| formula | symmetry | measured | method | result |
|---|---|---|---|---|
| Zn2CdMg2S5 | No. 119 | - | HSE06 hybrid DFT | computed lowest direct bandgap 3.38 eV; bandgap calculated with spin–orbit coupling (SOC) 3.36 eV |
| NASICON-type MnTi4P6O24 | - | - | HSE06 hybrid DFT | computed lowest direct bandgap 4.15 eV |
| LiMnH2P2O8 | No. 18 | - | r²SCAN+U | computed lowest direct bandgap 1.62 eV |
| SnIn2MgN4 | No. 121 | - | HSE06 hybrid DFT | computed lowest direct bandgap 1.31 eV |
| AlReGe | No. 129 | - | HSE06 hybrid DFT | computed lowest direct bandgap 1.38 eV |
| LaAlN2 | P212121 | - | r2SCAN meta-GGA | computed lowest direct bandgap 2.53 eV |
| PuK2RbO5 | No. 71 | - | HSE06 hybrid DFT | computed lowest direct bandgap 3.29 eV |
| TiZn2O4 | No. 74 | TiZn2O4 (cubic inverse spinel, Fd-3m): optical gap = 3.44 eV (direct Tauc plot, phase assigned within multiphase powder, diffuse reflectance Tauc plot); TiZn2O4 (spinel, Fd-3m): density = 5.12 g/cm³ | r²SCANh | computed lowest direct bandgap 3.05 eV; D_calc 5.37 g cm⁻³; energy relative to competing phases 30 meV per atom |
| SnGe2S6 | C2/c | - | r²SCAN+rVV10 | computed lowest direct bandgap 2.22 eV; bandgap calculated with spin–orbit coupling (SOC) 2.13 eV |
| Cd2O3 | No. 166 | - | HSE06 hybrid DFT | computed lowest direct bandgap 0.89 eV |
| NpCs2O4 | No. 139 | - | HSE06 hybrid DFT | computed lowest direct bandgap 3.33 eV |
| AgGdPbS3 | No. 12 | - | HSE06 hybrid DFT | computed lowest direct bandgap 2.00 eV; bandgap calculated with spin–orbit coupling (SOC) 1.81 eV |